Electron carriers in BaMg<sub>2</sub>O<sub>3</sub> in Immm, #71 was studied in r2SCAN + SOC, where its thermoelectric power at 900 K and a carrier density of 1e+18 cm⁻³ equals -585 uV/K, its thermoelectric power at 900 K and a carrier density of 1e+19 cm⁻³ equals -388 uV/K, its thermoelectric power at 900 K and a carrier density of 1e+20 cm⁻³ equals -204 uV/K and its thermoelectric power at 900 K and a carrier density of 1e+21 cm⁻³ equals -78 uV/K.
A Pm dopant on a Zn site (PmZn) in ZnBeSi<sub>2</sub>N<sub>4</sub> in I-4, #82 (at the chemical potential limit most favorable to the defect) was studied in r2SCAN with HSE06 band edges (remark: further charges may be stable), where its formation energy at the VBM for charge state +1 equals 1.26 eV and its formation energy at the VBM for charge state 0 equals 5.97 eV.
Ba5Eu in Cmmm was studied in DFT (r2SCAN), where its V/N equals 63.0 Å³ per atom.
Within DFT (r2SCAN), SrSbAsO<sub>6</sub> in P312, #149 is found to have an ε<sub>∞</sub> of 3.26, a lattice contribution to the permittivity ε<sub>latt</sub> of 6.03, an index of refraction of 1.81, a birefringence magnitude of 0.168, an optical reflectivity at photon energies below E<sub>g</sub> of 0.083 and a clamped-ion polarisability of 12.5 Å³ per formula unit.
Within r2SCAN + SOC, holes in MoO3-II in P21/m is found to have a thermoelectric power at room temperature and a carrier density of 1e+18 cm⁻³ of 684 uV/K, a thermoelectric power at room temperature and a carrier density of 1e+19 cm⁻³ of 485 uV/K, a thermoelectric power at room temperature and a carrier density of 1e+20 cm⁻³ of 287 uV/K and a thermoelectric power at room temperature and a carrier density of 1e+21 cm⁻³ of 97 uV/K.
Ti on Nb's site in Sr2AlNbO6 in Fm-3m was studied in r2SCAN with HSE06 band edges, where its number of unpaired electrons (q = +1) equals 0.00, its number of unpaired electrons (q = 0) equals 1 and its number of unpaired electrons (q = -1) equals 0.00.
The (100) surface of Cs4PtO4 in I4/m (8.5 Å film) was studied in DFT (PBEsol), where its DOS within ~0.2 eV of E<sub>F</sub> equals 1.405 states/eV per atom.
YNi<sub>3</sub>Si in P4mm, #99 was studied in DFT (r2SCAN), where its main component V<sub>zz</sub> of the EFG tensor at Y equals 0.94 ×10²¹ V/m², its Y-site field-gradient asymmetry parameter equals 0.00, its main component V<sub>zz</sub> of the EFG tensor at Si equals -1.13 ×10²¹ V/m² and its Si-site field-gradient asymmetry parameter equals 0.00.
Within DFT (r2SCAN), Y<sub>2</sub>RuGe<sub>2</sub> in C2/m, #12 is found to have a modulus of elasticity in shear of 59 GPa and a Young's modulus E of 148 GPa.
CuRhSe<sub>2</sub> in P2<sub>1</sub>/m, #11 was studied in DFT (r2SCAN), where its energy above the convex hull equals 106 meV per atom, its E<sub>coh</sub> equals 3.91 eV per atom and its calculated density equals 6.48 g cm⁻³.
Fm-3m Al(110) on P-43m Cu3TaSe4(110), fit 2 was studied in r2SCAN+rVV10, where its shortest film–substrate distance equals 2.47 Å.
A random mixed crystal of La<sub>3</sub>Ir<sub>0.125</sub>Nb<sub>0.875</sub>O<sub>7</sub> in Cmcm, #63 was studied in DFT (r2SCAN), where its energy of mixing equals -0.3 meV per atom, its symmetric Margules parameter W equals -0.029 eV per shared site, its calculated density equals 6.38 g cm⁻³ and its relative excess volume V^E/V<sub>Vegard</sub> equals 0.6 %.